Simulation summary

- Ta₈SiC₃ (space group P3̄m1, No. 164): r2SCAN meta-GGA volume of the conventional unit cell (12 atoms) 177.3 Å³
- CdTiO3 (space group R3c): optB88-vdW volume of the conventional unit cell (hexagonal axes) 346.6 Å³, number of atoms in the cell 30, volume per atom 11.55 Å³
- CaSi (space group Fm-3m): GGA-PBE volume of the conventional unit cell 222.7 Å³, number of formula units Z 4
- delafossite CuInO₂ (space group R3̄m, No. 166): PET-MAD-S 1.6 (machine-learned potential) volume of the conventional unit cell (hexagonal axes) 163.8 Å³, number of formula units Z 3
- Ag₂AuAl (space group P4/mmm, No. 123): EAM (force field) (remark: doubtful: it relaxed to a cell whose proportions differ from the given one's by over 8%) volume of the conventional unit cell (4 atoms) 67.13 Å³
- Ga4PBi2Sb (space group P-42m): rMS-RPBEl volume of the conventional unit cell 227.0 Å³, number of formula units Z 1
- Zn₂GeTiP₄ (space group I4̄, No. 82): SevenNet-0 (machine-learned potential) volume of the conventional unit cell 339.7 Å³, number of formula units Z 2
- CaCo₃O₆ (space group P6̄, No. 174): r²SCAN+U volume of the conventional unit cell (20 atoms) 185.6 Å³
- Gd₂EuO₃ (space group Imm2, No. 44): GGA-PBE volume of the conventional unit cell (12 atoms) 238.4 Å³
- PbZnTeO6 (space group P321): r2SCAN meta-GGA volume of the conventional unit cell 324.3 Å³, number of atoms in the cell 27
- Zr₃Ru₂Ga₄ (space group C2/m, No. 12): r2SCAN meta-GGA volume of the conventional unit cell 314.6 Å³, number of atoms in the cell 18, volume per atom 17.48 Å³
- SrHgCl₃ (space group R3c, No. 161): r2SCAN meta-GGA volume of the conventional unit cell (hexagonal axes, Z = 6) 942.2 Å³